K3CrRh2Se6 (space group C2/m) by r2SCAN -> principal component of the electric field gradient at the chromium site 1.71 ×10²¹ V/m², η$_{Q}$(Cr) 0.00, magnitude of the Cr quadrupole coupling constant 6.22 MHz, highest ν$_{NQR}$(Cr) 3.11 MHz, principal component of the electric field gradient at the rhodium site 0.67 ×10²¹ V/m², η$_{Q}$(Rh) 0.03
monoclinic Pd$_{2}$Au$_{2}$Zn$_{7}$ (space group No. 12) by r2SCAN -> principal component of the electric field gradient at the palladium site 3.76 ×10²¹ V/m², η$_{Q}$(Pd) 0.94, magnitude of the Pd quadrupole coupling constant 60.1 MHz, highest ν$_{NQR}$(Pd) 16.0 MHz